When Ag$_{2}$B$_{2}$Te$_{2}$SSe [C2, no. 5] is calculated with DFT (PBEsol) (remark: doubtful), the relative permittivity ε$_{r}$ (electronic contribution, averaged over directions) is 10.91 and the orientationally averaged refractive index in the long-wavelength limit is 3.302. When Fr4AgAu3S4 [C2/m] is calculated with DFT (PBEsol), the relative permittivity ε$_{r}$ (electronic contribution, averaged over directions) is 4.620 and the orientationally averaged refractive index in the long-wavelength limit is 2.149.